{"formula": "La-Co-Ga compound LaCoGa5", "sg": "P4/mmm", "xc": "PET-OMat-S (machine-learned potential)", "shear modulus (Hill average) [GPa]": 53.31, "Young's modulus (Hill average) [GPa]": 129.2, "elastic constant C11 [GPa]": 150.8, "elastic constant C12 [GPa]": 24.76, "elastic constant C13 [GPa]": 44.60, "elastic constant C33 [GPa]": 144.8}
{"formula": "K3PmDy2S6", "sg": "C2/m", "xc": "r²SCAN+rVV10", "remark": "4f levels left out", "energy above hull [meV/atom]": 2, "density [g/cm³]": 4.16}